DFT results

compound & symmetry & case & method & remark & result \\
\hline
tetragonal Br1 Ca2 Cl1 F2 & P4mm & - & r²SCAN+rVV10 & - & vibrational free energy (50 K) 38 meV/atom; vibrational free energy (100 K) 35 meV/atom; vibrational free energy (200 K) 20 meV/atom; vibrational free energy (298 K) -5 meV/atom; vibrational free energy (600 K) -125 meV/atom; vibrational free energy (1000 K) -342 meV/atom \\
orthorhombic Ba2 O3 Sr1(010) slab & Fddd & outermost layer Ba2 O3 Sr1, subsurface Ba2 O3 Sr1 & r2SCAN & - & outer atoms move out from slab middle (O) -0.14 Å; outer atoms move out from slab middle (Ba) 0.04 Å; outer atoms move out from slab middle (Sr) -0.15 Å \\
monoclinic Ag1 Br6 Cu1 Rb1 & Cm & - & r²SCAN+rVV10 & - & energy above hull 43 meV/atom; cohesive energy 2.57 eV/atom; density 4.65 g/cm³ \\
cubic Ba1 Co1 Ga3 & Pm-3m & - & r2SCAN & - & absorption of a small sphere in water (400 to 700 nm) 9.9 μm²/μm³; absorption of a small sphere in water (700 to 1350 nm) 4.7 μm²/μm³ \\
RhTeS & P213 & - & r2SCAN & metallic, and in good metals electrons carry most of the heat & bulk over shear modulus 2.07; longitudinal sound speed 4.91 km/s; transverse sound speed 2.66 km/s; mean sound speed 2.97 km/s; Debye temperature 330 K; minimum lattice thermal conductivity 0.79 W/(m K) \\
orthorhombic Al3 Au4 Sc2 & Cmce & - & r2SCAN & - & calculated band gap with spin-orbit coupling 0.00 eV \\
tetragonal Cu1 La2 Sr1 & P4mm & - & SG4 & - & density of states within about 0.2 eV of the Fermi level 1.124 states/eV per atom; mean Fermi velocity 2.671 10⁵ m/s \\
TlGdSe4 & P4/nbm & - & r²SCAN+rVV10 & - & field gradient Vzz (Se) 52.7 ×10²¹ V/m²; field gradient's asymmetry (Se) 0.05 \\